Calculated properties

DFT (r2SCAN) gives ordered Hf0.5Zr0.5O2 in Cmmm a nearest neighbours (Hf–O) of 2.09 Å and a nearest neighbours (Zr–O) of 2.10 Å.

DFT (r2SCAN) predicts that orthorhombic TiHfC in Pmmn has a wavelength (dip in reflectance) of 400 nm and a reflectance (dip in reflectance) of 39 %.

ωB97X predicts that monoclinic PdGeTe3 in C2/m (remark: doubtful) has a computed smallest direct gap of 5.082 eV and a median energy of the optical transitions of 8.603 eV.

r2SCAN+rVV10 predicts that Cu2WTe4 in I-42m has a bulk over shear modulus of 1.45, a longitudinal sound speed of 2.68 km/s, a transverse sound speed of 1.61 km/s, a mean sound speed of 1.78 km/s, a Debye temperature of 175 K and a minimum lattice thermal conductivity of 0.36 W/(m K).

hybrid DFT (HSE06) predicts that tetragonal Al3Pd2Ru in P4/mmm has a volume of 13.8 Å³/atom.

DFT (r2SCAN) predicts that orthorhombic SiO2 in C222 has a largest shear thickness coupling k2 of 0.0 %, a largest clamped film e31f of 0.02 C/m² and a largest harvesting figure of 0.02 GPa.

DFT (r2SCAN) predicts that Sc2Au4ZnAl in R-3m has a states at the Fermi level per eV per atom of its element (Sc 3d) of 0.88, a states at the Fermi level per eV per atom of its element (Au 5d) of 0.092, a states at the Fermi level per eV per atom of its element (Zn 3d) of 0.005 and a states at the Fermi level per eV per atom of its element (Al 3p) of 0.37.

DFT (r2SCAN) gives Pd2P2O7 in C2/c a hole mass (along c) of 7.8 m_e, a hole mass (normal to the bc plane) of 16 m_e and a hole mass (along b) of 27 m_e.

r2SCAN+rVV10 gives monoclinic AuLa6Se5 in C2/m a unscreened plasma energy of free electrons of 2.12 eV, a least unscreened plasma energy over polarisations of 1.84 eV, a lowest plasmon of 11.56 eV, a plasmonic quality −ε1/ε2 at 633 nm of 0.58, a sunlight absorbed by an opaque piece of 51 % and a daylight through a 10 nm film of 71 %.

DFT (r2SCAN) predicts that rhombohedral CoMn3Ti2 in R-3m has a density of 6.25 g/cm³.

r2SCAN+U+rVV10 gives triclinic TiTl2KBr6 in P-1 a magnetic moment of 0.10 μB/atom.

r2SCAN + SOC gives electrons in Ca3AlAs3 in Pnma a highest power factor over relaxation time (300 K) of 4.7 ×10¹⁰ W/(m K² s), a highest power factor over relaxation time (600 K) of 13 ×10¹⁰ W/(m K² s) and a highest power factor over relaxation time (900 K) of 21 ×10¹⁰ W/(m K² s).

DFT (r2SCAN) predicts that trigonal Nb2CaO6 in P-31m has a bulk modulus of 113 GPa.

DFT (r2SCAN) predicts that rhombohedral HfP2S6 in R3 has a powder d of 5.14 pm/V, a largest d with pump and harmonic polarised alike of 7.44 pm/V and a Miller ratio of 0.045 pm/V.

r2SCAN+rVV10 gives body-centered cubic Ta(100) grown on orthorhombic Ag3Sn(001) a work of separation of 3.02 J/m², a shortest distance across of 2.78 Å and a contact potential of -0.45 eV.

DFT (r2SCAN) gives monoclinic BiCoAs in P21/c a colour CIELAB (L*) of 81, a colour CIELAB (a*) of 0.00, a colour CIELAB (b*) of -2 and a colour CIELAB (C*) of 2.

SevenNet-l3i5+D3(BJ) (machine-learned potential) predicts that tetragonal LuBa2O3F in P4/nmm has a lowest optical phonon at the zone centre (negative if imaginary) of 36.54 cm⁻¹.

DFT (r2SCAN) gives Y3Mg3Rh2Al in P-62m a mean Bader charge (Y) of 1.54 e, a mean Bader charge (Mg) of 1.37 e, a mean Bader charge (Rh) of -2.85 e and a mean Bader charge (Al) of -3.02 e.

MACE-MPA-0 (machine-learned potential) gives hexagonal Zr3C2S in P63/mmc a lowest optical phonon at the zone centre (negative if imaginary) of 75.04 cm⁻¹.

HSE06 + SOC predicts that electrons in Cu2O in Cmcm has a Seebeck coefficient at 600 K (doping 1e+18 per cm³) of -603 μV/K, a Seebeck coefficient at 600 K (doping 1e+19 per cm³) of -406 μV/K, a Seebeck coefficient at 600 K (doping 1e+20 per cm³) of -213 μV/K and a Seebeck coefficient at 600 K (doping 1e+21 per cm³) of -63 μV/K.

r2SCAN + SOC gives Mg2Co2In in P4/mbm an orbital moments (spins along c, Co) of 0.074 μB and an orbital moments (spins along a, Co) of 0.070 μB.

DFT (r2SCAN) predicts that orthorhombic Cr2C(101) surface in Pnnm (Cr-terminated, with C beneath) has a surface energy of 2.41 J/m2.

HSE06 + SOC gives the In0.3125Ga0.6875P0.125Sb0.875/InAs interface, coherently strained to (001)-oriented InAs an electron barrier from the first layer into the second of -0.722 eV, a hole barrier from the first layer into the second of 0.614 eV, a computed first layer's gap of 0.408 eV and a computed second layer's gap of 0.300 eV.

r2SCAN+rVV10 gives Li2CdSiTe4 in I-4 a formation energy of -0.60 eV/atom.

DFT (r2SCAN) gives Mg7Zn2Al2 in C2/m a mean Bader basin volume (Mg) of 9.2 Å³, a mean Bader basin volume (Zn) of 42.0 Å³ and a mean Bader basin volume (Al) of 33.7 Å³.

hybrid DFT (HSE06) gives tetragonal BeCd3S4 in I-42m a computed band gap of 2.75 eV.

DFT (r2SCAN) gives rhombohedral W2ZrBa4O12 in R-3m a bulk modulus of 102 GPa.

DFT (r2SCAN) gives Ag3Sc2GeSe6 in C2/m a colour CIELAB (L*) of 65, a colour CIELAB (a*) of -1, a colour CIELAB (b*) of -6 and a colour CIELAB (C*) of 6.

hybrid DFT (HSE06) gives O vacancy in amorphous TeO2 (remark: this method failed its lab check; a learned potential made the glass) a standard deviation over sites of the transition level above valence band (+2/-2) of 0.15 eV.

r2SCAN+rVV10 gives Cs3Cu2SnBr9 in P-3m1 a magnetic moment of 0.03 μB/atom.

r2SCAN+rVV10 predicts that Ba2CeInS5 in Cmc21 has a largest spin moment within a sphere of 0.98 μB and a best other order less best altermagnet of -1.0 meV per magnetic atom.

DFT (r2SCAN) predicts that YMoN3 in Cmcm has a formation energy of -1.11 eV/atom.